Compound  Space group  Functional  Electronic permittivity by r2SCAN  lab value
γ-In2Se3  P61  r2SCAN meta-GGA  6.81  In2Se3 (phase not stated): electronic permittivity 9.53
cubic potassium aluminate  -  r2SCAN meta-GGA  2.49  -